Calculated properties

Calculations on ScNaTe2 in R3m with hybrid DFT (HSE06) yield a unit cell volume (hexagonal axes) of 384.9 Å³ and a number of formula units Z of 3. Calculations on In3Ga3As2Sb4 in C222 with hybrid DFT (HSE06) yield a conventional cell volume of 569.6 Å³, a number of formula units Z of 2 and a volume per atom of 23.73 Å³. Calculations on BaRuGeO6 in P312 with SevenNet-l3i5 (machine-learned potential) yield a unit cell volume of 133.2 Å³, a number of formula units Z of 1 and a volume per atom of 14.80 Å³. With r2SCAN+rVV10, we obtain for CuMnO2(OH)2 in Pm a cell volume of 63.12 Å³ and a number of atoms in the cell of 8. Calculations on LaMnSi3 in I4mm with DFT (r2SCAN) yield a cell volume V (10 atoms) of 181.2 Å³ and a volume per atom of 18.12 Å³. With BEEF-vdW, we obtain for Ru2Si in P-62m a volume of the unit cell (9 atoms) of 123.4 Å³. Calculations on La7YSe12 in C2 with hybrid DFT (HSE06) yield a unit cell volume of 1378 Å³ and a number of atoms in the cell of 40. Calculations on LaTaON2 in Fmmm with r2SCANh yield a volume of the conventional unit cell of 522.4 Å³ and a number of formula units Z of 8. Calculations on LaCoNi2B in Imma with DFT-PBE yield a volume of the conventional unit cell (Z = 4) of 287.4 Å³. Calculations on Mo5TiN6 in P-3m1 with DFT-PBE yield a unit cell volume (Z = 1) of 119.9 Å³. Calculations on YNbO4 in P2/c with DFT-PBEsol yield a conventional cell volume (12 atoms) of 144.2 Å³. Calculations on VNiCu in Imm2 with DFT-PBEsol yield a unit-cell volume of 68.23 Å³ and a number of formula units Z of 2. Calculations on In5Al2N5Sb2 in R3m with DFT (r2SCAN) yield a cell volume V (hexagonal axes) of 783.6 Å³ and a number of atoms in the cell of 42. With r2SCAN+SOC, we obtain for Zr2NbC2 in C2/c a conventional cell volume (20 atoms) of 298.1 Å³ and a volume per atom of 14.90 Å³. Calculations on Cu12ZnAl3 in P4/mmm with DFT (r2SCAN) yield a cell volume of 192.5 Å³, a number of atoms in the cell of 16 and a volume per atom of 12.03 Å³. With PET-OMat-S+D3(BJ) (machine-learned potential), we obtain for In4Te2SeS in P3m1 a unit cell volume of 252.1 Å³, a number of formula units Z of 1 and a volume per atom of 31.51 Å³. Calculations on half-Heusler GdPdBi with DFT (r2SCAN) yield a cell volume (12 atoms) of 304.6 Å³ and a volume per atom of 25.39 Å³. Calculations on Ti2PdZn in I4/mmm with DFT-PBEsol yield a unit-cell volume of 118.7 Å³ and a number of atoms in the cell of 8. With r2SCAN+rVV10, we obtain for C6H14ClNO6 in P21 a unit cell volume of 485.5 Å³ and a number of formula units Z of 2. With PET-OMat-S (machine-learned potential), we obtain for KPtH3 in P63/mmc a unit cell volume (10 atoms) of 155.8 Å³. Calculations on CrB-type CaSi with DFT-PBE yield a volume of the unit cell (Z = 4) of 189.9 Å³. Calculations on NdSnSb3 in C2/m with r2SCAN+rVV10 yield a unit cell volume of 579.0 Å³ and a number of formula units Z of 4. With r2SCAN+rVV10, we obtain for Li4MgCdCo2N4 in Pm (remark: not the ground state) a unit cell volume (12 atoms) of 122.7 Å³. With optB88-vdW, we obtain for rock-salt NbC in Fm-3m a unit-cell volume of 91.09 Å³ and a number of atoms in the cell of 8. With DFT (r2SCAN), we obtain for Pb2SnSe2Te in P3m1 a unit cell volume of 183.3 Å³ and a number of formula units Z of 1. With DFT (LDA), we obtain for Sn4Cd2Te5S in Cmmm a volume of the conventional unit cell of 675.8 Å³, a number of atoms in the cell of 24 and a volume per atom of 28.16 Å³. Calculations on Tl2F3 in C2/m with DFT (r2SCAN) yield a unit-cell volume of 396.8 Å³, a number of atoms in the cell of 20 and a volume per atom of 19.84 Å³. With r2SCAN+rVV10, we obtain for Cu2CrS4 in I-42m a conventional cell volume of 270.7 Å³ and a number of formula units Z of 2. Calculations on CdZn3S3Se in Cm with PET-OMat-S (machine-learned potential) yield a volume of the unit cell (16 atoms) of 359.9 Å³. Calculations on CdHf(BO3)2 in R-3 with DFT (r2SCAN) yield a volume of the conventional unit cell (hexagonal axes) of 326.1 Å³ and a number of formula units Z of 3. Calculations on Ta4IrCu3 in Pmmm with hybrid DFT (HSE06) yield a unit cell volume (8 atoms) of 121.1 Å³. With DFT-PBEsol, we obtain for Zr2Si3 in Pmmn a unit cell volume (Z = 8) of 670.4 Å³.